- Li2GdAlO4 (No. 121): HSE06 volume of the conventional unit cell 166.6 Å³, number of formula units Z 2, volume per atom 10.41 Å³
- AgInRuH6 (No. 149): MACE-MPA-0 (machine-learned potential) volume of the conventional unit cell 92.01 Å³, number of atoms in the cell 9, volume per atom 10.22 Å³
- AgAlSiS4 (No. 82): PBEsol volume of the conventional unit cell 299.5 Å³, number of atoms in the cell 14
- Nb3C2 (No. 70): r2SCAN volume of the conventional unit cell (80 atoms) 1050 Å³
- RbFeCoP2 (No. 119): r2SCAN volume of the conventional unit cell 193.5 Å³, number of formula units Z 2
- CdHgZnS3 (No. 156): r2SCAN volume of the conventional unit cell 141.4 Å³, number of atoms in the cell 6, volume per atom 23.57 Å³
- Nb3Mo (No. 12): r2SCAN volume of the conventional unit cell (8 atoms) 138.8 Å³
- Zr4NiCu3 (No. 123): HSE06 volume of the conventional unit cell 136.9 Å³, number of formula units Z 1
- NbPtNi2Al4 (R3m): SevenNet-0 (machine-learned potential) volume of the conventional unit cell (hexagonal axes, 24 atoms) 333.8 Å³, volume per atom 13.91 Å³
- NaBH4 (P63mc): PBE volume of the conventional unit cell 124.2 Å³, number of formula units Z 2
- RbIBr (Cm): r2SCAN volume of the conventional unit cell 1126 Å³, number of formula units Z 8
- CuAlGeS4 (No. 82): r2SCAN volume of the conventional unit cell 285.7 Å³, number of formula units Z 2, volume per atom 20.41 Å³
- Pr2Zn2Al4SiGe (No. 38): HSE06 volume of the conventional unit cell (20 atoms) 384.7 Å³
- BaSrCaWO6 (No. 8): HSE06 volume of the conventional unit cell (Z = 2) 286.8 Å³
- wurtzite HgTe (No. 186): CHGNet 0.3.0 (machine-learned potential) volume of the conventional unit cell (Z = 2) 147.5 Å³, volume per atom 36.88 Å³
- Au2HgSiSTe2Se (Cm): optPBE-vdW volume of the conventional unit cell (Z = 2) 456.6 Å³, volume per atom 28.54 Å³
- Cd4BeS5 (No. 119): PET-MAD-S 1.6+D3(BJ) (machine-learned potential) volume of the conventional unit cell (20 atoms) 448.5 Å³
- Pd2Ni2GeSi3 (No. 6): PET-OMat-S (machine-learned potential) volume of the conventional unit cell 112.4 Å³, number of atoms in the cell 8
- MnPSe3 (R-3): rev-vdW-DF2 volume of the conventional unit cell (hexagonal axes, 30 atoms) 690.0 Å³
- CaSbBr (No. 69): PBE volume of the conventional unit cell (Z = 8) 719.5 Å³
- Na2Pt(OH)6 (No. 147): r2SCAN+rVV10 volume of the conventional unit cell 130.5 Å³, number of formula units Z 1
- CsLiSe (No. 131): mBEEF volume of the conventional unit cell 235.1 Å³, number of formula units Z 2
- ScRh5Zn4 (No. 123): r2SCAN volume of the conventional unit cell (10 atoms) 139.0 Å³, volume per atom 13.90 Å³
- ε-Fe: PW91 (remark: doubtful) volume of the conventional unit cell 20.61 Å³, number of atoms in the cell 2, volume per atom 10.30 Å³